Calculated properties

Compound, Functional, Result
Pnma Ni3B(001) on Pmn21 Cu2CdSiS4(110), r²SCAN+rVV10, shortest distance across 2.12 Å; interface dipole 0.244 eV
rock-salt NdSb (100)/cubic Lu₂Ti₂O₇ (100), r²SCAN+rVV10, shortest distance across 2.23 Å; interface dipole 0.30 eV
cubic NdB₆ (111)/trigonal CaSb₂O₆ (112̄0), r²SCAN+rVV10, shortest distance across 1.39 Å; interface dipole -1.13 eV
tetragonal TiSb₂ (110)/orthorhombic AlGaN₂ (100) [wurtzite (11-20)], r²SCAN+rVV10, shortest distance across 2.00 Å; interface dipole 0.83 eV
tetragonal PbTiO₃ (100)/cubic Ge (100), r²SCAN+rVV10, shortest distance across 1.97 Å; interface dipole -0.911 eV
NaTl-type LiGa (110)/rock-salt MgO (100), r²SCAN+rVV10, shortest distance across 1.94 Å; interface dipole 1.14 eV
P-4m2 AlInAs2(100) [zincblende (110)] on P3121 GeO2(10-11), r²SCAN+rVV10, shortest distance across 1.74 Å
"hexagonal WN (101̄2)/defect chalcopyrite ZnIn₂Se₄ (100), coincidence cell 2", r²SCAN+rVV10, shortest distance across 2.50 Å; interface dipole -1.27 eV
TiSi₂ (010) [Cmcm]/cubic Mg₂Sn (111), r²SCAN+rVV10, shortest distance across 2.68 Å; interface dipole 1.10 eV
rock-salt TbAs (100)/rhombohedral RbDyS₂ (0001), r²SCAN+rVV10, shortest distance across 3.67 Å; interface dipole 2.12 eV
"tetragonal TaMoN (001)/cubic TbNiSb (110), coincidence cell 3", r²SCAN+rVV10, shortest distance across 1.90 Å; interface dipole -0.804 eV
P3121 GeO2(10-11) on I-42d CuAlTe2(110), r²SCAN+rVV10, shortest distance across 1.72 Å
L21 Co₂FeAl (100)/orthorhombic Ba₅Sb₄ (100), r²SCAN+rVV10, shortest distance across 2.59 Å; interface dipole 0.26 eV
trigonal Ta₂C (101̄0)/cubic CaO (100), r²SCAN+rVV10, shortest distance across 2.14 Å; interface dipole 3.22 eV
tetragonal NbAs (101)/post-perovskite CaPtO₃ (001), r²SCAN+rVV10, shortest distance across 1.85 Å
β′-TaRu (110)/SiO₂ (101) [I4̄2d], r²SCAN+rVV10, shortest distance across 2.02 Å
"Fm-3m Au(111) on I4/mcm KN3(100), fit 2", r²SCAN+rVV10, shortest distance across 2.42 Å; interface dipole 1.18 eV
delafossite PtCoO₂ (0001)/tetragonal NbP (001), r²SCAN+rVV10, shortest distance across 2.54 Å
MAX-phase Ti₂AlN (0001)/hexagonal BeO (101̄0), r²SCAN+rVV10, shortest distance across 2.13 Å; interface dipole 1.54 eV
orthorhombic InS (010)/tetragonal BaTiO₃ (210), r²SCAN+rVV10, shortest distance across 2.06 Å
γ′-Cu₃Al (001)/tetragonal Ga₂Te₅ (101), r²SCAN+rVV10, shortest distance across 2.38 Å; interface dipole -0.52 eV
fcc Cu (110)/orthorhombic BaSiN₂ (010), r²SCAN+rVV10, shortest distance across 3.04 Å; interface dipole 2.58 eV
trigonal PtSe₂ (0001)/monoclinic PbTi₃O₇ (001), r²SCAN+rVV10, shortest distance across 2.79 Å; interface dipole -0.66 eV
bcc Cs (110)/cubic BP (110), r²SCAN+rVV10, shortest distance across 3.22 Å; interface dipole -2.67 eV